DFT results

r2SCAN+rVV10 with HSE06 band edges gives Fm-3m Xe(110) on I-42d ZnSnAs2(110) a valence band offset ΔEv (positive if lower in ZnSnAs2) of -3.26 eV and a conduction band offset ΔEc (positive if lower in ZnSnAs2) of 3.06 eV.
DFT-r2SCAN predicts that monoclinic Zn3Pd8La3 in C2/m has a hyperbolic bandwidth of 0.00 eV and a ⟨ε2^inter⟩ (800–2500 nm) of 35.
DFT-r2SCAN gives Yb2O2S in P-3m1 an EFG tensor eigenvalue Vzz for O of -1.55 ×10²¹ V/m², an EFG asymmetry parameter η at the O site of 0.00, an absolute value of the nuclear quadrupole coupling constant of oxygen of 0.962 MHz, a highest O NQR frequency of 0.289 MHz, an EFG tensor eigenvalue Vzz for S of 4.30 ×10²¹ V/m² and an EFG asymmetry parameter η at the S site of 0.00.
DFT-r2SCAN predicts that orthorhombic PtCrB in Cmcm has an abs. cross section per particle volume (small sphere in water, 400–700 nm) of 14 μm²/μm³ and an abs. cross section per particle volume (small sphere in water, 700–1350 nm) of 3.1 μm²/μm³.
DFT-r2SCAN gives tetragonal SnGaCuSe4 in I-4 a NLO coefficient d_powder of 89.1 pm/V, a largest nonlinear optical coefficient d with fundamental and second harmonic polarised in the same direction of 122 pm/V and a Miller's ratio of 0.162 pm/V.
DFT-r2SCAN predicts that the (201) surface of monoclinic Ga4CaO7 in C2/c has a surface energy σ of 1.2 J/m^2.
DFT (LDA) gives monoclinic MgCa2TeO6 in C2/m (remark: doubtful: it includes the strain energy of another functional's geometry) an enthalpy of formation of -2.7 eV/atom.
r2SCAN with HSE06 band edges predicts that the point defect Ce_Si in c-elemental silicon has a dFC (hole capture, initial charge state 0) of 0.17 eV, a mean phonon energy ħω for hole capture at q = 0 of 26 meV and a spectral width of the emission at T = 300 K (h⁺ capture, initial q = 0) of 0.23 eV.
DFT-r2SCAN predicts that Fe4Ni5Pt in C2/m has a calculated band gap of 0.0 eV.
DFT-r2SCAN gives orthorhombic Cu4Y3Ge2Si2 in Immm an EFG tensor eigenvalue Vzz for Cu of -1.82 ×10²¹ V/m², an EFG asymmetry parameter η at the Cu site of 0.53, an absolute value of the nuclear quadrupole coupling constant of copper of 9.69 MHz, a highest Cu NQR frequency of 5.07 MHz, an EFG tensor eigenvalue Vzz for Ge of 7.68 ×10²¹ V/m² and an EFG asymmetry parameter η at the Ge site of 0.89.
r2SCAN+rVV10 gives orthorhombic GaCuTeS in I212121 an atomic volume of 22 Å³ per atom.
HSE06 + SOC predicts that free holes in tetragonal Bi2Pd4Zr3Sb2 in I-42m has a S (900 K, doping 1e+18 cm⁻³) of 13 uV/K, a S (900 K, doping 1e+19 cm⁻³) of 373 uV/K, a S (900 K, doping 1e+20 cm⁻³) of 270 uV/K and a S (900 K, doping 1e+21 cm⁻³) of 109 uV/K.
DFT-PBEsol predicts that monoclinic Hg4ZnSe2Te3 in Cm has a Zn5Se2Te3–Hg5Se2Te3 mixing energy (Imm2 endmembers as reference) of 4.746 meV per atom.
DFT-PBEsol predicts that rhombohedral GaBAs2 in R3m has an atomic volume of 18 Å³ per atom.
DFT-HSE06 gives the CuBr(100)/AlP(100) heterojunction, lattice match 2 (remark: this method missed its lab check) a valence band offset ΔEv (positive if lower in AlP) of 0.61 eV and a conduction band offset ΔEc (positive if lower in AlP) of 0.53 eV.
r2SCAN+rVV10 predicts that CaS2O6 in R3 has a calculated band gap of 6.1 eV.
DFT-HSE06 gives the point defect O_i in amorphous SiO2 (remark: this method missed its lab check; a learned potential made the glass; HSE06 spreads holes too much in silica) a standard deviation over sites of the vertical charge transition level above the VBM, charge +1 to 0 of 0.06 eV, a standard deviation over sites of the vertical charge transition level above the VBM, charge -1 to 0 of 0.22 eV and a standard deviation over sites of the vertical charge transition level above the VBM, charge -2 to -1 of 0.52 eV.
DFT-HSE06 predicts that Lu2Se2S in Fddd has a calculated lowest direct bandgap of 2.14 eV and a calculated Eg (with SOC) of 1.91 eV.
rVV10 predicts that the (100) surface of monoclinic Ru2V5 in C2/m (9.3 Å thick layer) has a DOS within ~0.2 eV of EF of 1.112 states/eV per atom.
r2SCAN+rVV10 gives monoclinic antimony selenide iodide in P21/m an energy above the hull (EAH) of 32 meV per atom, an atomization energy per atom of 2.65 eV/atom, a ρ of 5.26 g/cm3 and an E_form (SOC) of -0.321 eV/atom. As measured, SbSeI (Pnma) has a density of 5.8 g/cm³ (single crystal) and a formation enthalpy of -22.3 kcal/mol (vapour pressure measurement).
r2SCAN+rVV10 shifted to the HSE06 gap gives orthorhombic AlHg2CuTe4 in Pmn21 a calculated absorption onset relative to the band gap of 0.09 eV, a direct absorption onset at α = 10 μm⁻¹ of 2.16 eV, an α_direct at λ = 589 nm of 7.8 per μm and a maximum theoretical PV efficiency for a 0.5-micrometer-thick absorber (direct absorption only) of 29.0 %.
DFT-HSE06 predicts that Mn on Al's site in CaAl2SiO6 in Cc (site 4a at 0.3 0.4 0.97) (remark: further charges may be stable) has a (-2/-1) level relative to the valence band maximum of 6.44 eV and a (-2/-1) level's depth below the conduction band minimum of 0.21 eV.
r2SCAN+rVV10 predicts that hexagonal Bi3La5 in P63/mcm has a minimum La–Bi interatomic distance of 3.28 Å and a closest La–La contact distance of 3.35 Å.
r2SCAN+rVV10 predicts that amorphous SbTeSe3 (remark: a learned potential made the glass; this method failed its lab check; its conductivities tend to be low) has a vibrational thermal conductivity at 100 K in the Allen–Feldman model of 0.147 W/mK, a vibrational thermal conductivity at 150 K in the Allen–Feldman model of 0.154 W/mK, a vibrational thermal conductivity at 200 K in the Allen–Feldman model of 0.156 W/mK, a vibrational thermal conductivity at 250 K in the Allen–Feldman model of 0.158 W/mK, a vibrational thermal conductivity at 400 K in the Allen–Feldman model of 0.159 W/mK and a vibrational thermal conductivity at 500 K in the Allen–Feldman model of 0.160 W/mK.
DFT-r2SCAN predicts that Cu5Zn4In in P4/mmm has an elastic modulus c11 of 143 GPa, an elastic modulus c12 of 123 GPa, an elastic modulus c13 of 108 GPa, an elastic modulus c33 of 160 GPa, an elastic modulus c44 of 74.7 GPa and an elastic modulus c66 of 91.6 GPa.
DFT-r2SCAN gives orthorhombic Pt2Y2Si3 in Cmcm a density of states at the Fermi energy including spin-orbit interaction of 0.34 per eV per atom and an atomization energy per atom with SOC of 5.70 eV/atom.
DFT-r2SCAN predicts that monoclinic Ta2Zn3O8 in C2/c has an n-type DOS effective mass of 0.88 m₀, a conduction band effective density of states Nc at 300 K of 2.1e+19 cm⁻³, a splitting between the lowest and second-lowest conduction bands of 0.08 eV, a mh* of 5.1 m₀, a DOS effective mass m*_DOS (holes) of 11 m₀ and a hole effective density of states (Nv) at 300 K of 9.5e+20 cm⁻³.
SevenNet-0 (machine-learned potential) predicts that hexagonal Ti3C2V in P63/mmc has a K0 of 134 GPa.
r2SCAN+rVV10 predicts that monoclinic Hf3Te4 in C2/m has a ⟨ε2^inter⟩ (800–2500 nm) of 22.
DFT-r2SCAN gives Zr5Ru4Ir in P4/mmm an elastic modulus c11 of 324 GPa, an elastic modulus c12 of 134 GPa, an elastic modulus c13 of 125 GPa, an elastic modulus c33 of 339 GPa, an elastic modulus c44 of 67.4 GPa and an elastic modulus c66 of 69.2 GPa.
a dielectric-dependent hybrid + SOC predicts that the interface of Pb0.5Sr0.5TiO3 with NaTaO3 (substrate: KTaO3(001)) has a valence band offset ΔEv (positive if lower in NaTaO3) of 1.076 eV, a calculated bandgap of Pb0.5Sr0.5TiO3 of 2.618 eV and a calculated bandgap of NaTaO3 of 4.064 eV.
DFT-r2SCAN predicts that monoclinic W7RuZr24N48 in Cm has a ρ of 7.10 g/cm3 and an atomization energy per atom of 6.68 eV/atom.